First-principles data

Q: What does PBEsol give for ZrInLiSe₃ (space group #11)?
A: The polycrystalline shear modulus in the Voigt-Reuss-Hill approximation is 20.44 GPa, the VRH-averaged elastic modulus E is 50.45 GPa, the ν_VRH is 0.234, the isotropic aggregate VP is 3.352 km s⁻¹, the polycrystalline shear wave velocity is 1.975 km s⁻¹ and the Debye temperature from elastic constants is 226.7 K.